DFT results

K3Tb2DyO6 (C2/m); r²SCAN shifted to the HSE06 gap; refractive index at long wavelengths 1.81; electronic permittivity 3.28; refractive index at 589 nm 1.84; birefringence at long wavelengths 0.075; birefringence at 589 nm 0.081; Abbe number 42
orthorhombic Zr4AsP2 (Cmcm); DFT-r2SCAN; calculated band gap 0.0 eV
orthorhombic Hf2GeTiO8 (Cmm2), same cell size and shape as Hf2ZrTiO8; r²SCAN+D3(BJ)-ATM; lowest optical phonon at the zone centre (negative if imaginary) -77.02 cm⁻¹; mean electronic relative permittivity 4.970; long-wavelength refractive index (mean over directions) 2.229
BaPt4Ge4 (I4/m); DFT-r2SCAN; resistivity times mean free path along worst axis 36.9 ×10⁻¹⁶ Ω m²
orthorhombic Zr3Sn (Cmcm); DFT-HSE06; lowest optical phonon at the zone centre (negative if imaginary) 94.86 cm⁻¹
monoclinic BaSrCuO3 (C2/m); DFT-r2SCAN; mean on site force constant (Ba) 115 N/m; mean on site force constant (Sr) 121 N/m; mean on site force constant (Cu) 211 N/m; mean on site force constant (O) 115 N/m
monoclinic C14H15ClO2 (P2_1); r²SCAN+rVV10; electron mass (along a) 7.3 m_e; electron mass (along b) 13 m_e
monoclinic copper(I) sulfate (Cu2SO4) (C2/c); r²SCAN shifted to the HSE06 gap; refractive index at 589 nm (nearly perpendicular to the bc plane) 1.79; refractive index at 589 nm (along b) 1.85; refractive index at 589 nm (at 9° from c) 1.86
orthorhombic LaY2PdPt2Sn3 (Amm2); DFT-r2SCAN; width of hyperbolic range 0.00 eV; mean interband ε2 from 800 to 2500 nm 27
zircon-type YAsO4 (I41/amd), at 300 K; DFT-r2SCAN; lattice thermal conductivity within one 100 nm grain (a) 7.3 W/(m K); lattice thermal conductivity within one 100 nm grain (b) 7.3 W/(m K); lattice thermal conductivity within one 100 nm grain (c) 12 W/(m K)
tetragonal beryllium tetraboride (BeB4) (I4/m); DFT-r2SCAN; net moment 0.0 μB per atom
Sc2HfVO6 (R3); r²SCAN+U and HSE06; elastic constant (C11) 303 GPa; elastic constant (C12) 155 GPa; elastic constant (C13) 122 GPa; elastic constant (C33) 252 GPa; elastic constant (C44) 87.0 GPa; elastic constant (C14) 0.9 GPa
HfVO4 (P-421m), on the lattice of HfNbO4; TPSS; density of states within about 0.4 eV of the Fermi level 0.296 states/eV per atom; spin polarisation near the Fermi level 98.32 %; largest spin moment on one atom 1.010 μB
rhombohedral Ga4AlAsSb4 (R3m); DFT-r2SCAN (remark: without LO-TO splitting); top optical phonon 329 cm⁻¹
germanium monoxide (GeO), Al_Ge in a sheet, 25% Al substitution; DFT-HSE06 (remark: doubtful); ionization potential 4.3 eV
rhombohedral palladium monotelluride (PdTe) (R3m); DFT-r2SCAN; mean Bader basin volume (Pd) 18.5 Å³; mean Bader basin volume (Te) 27.0 Å³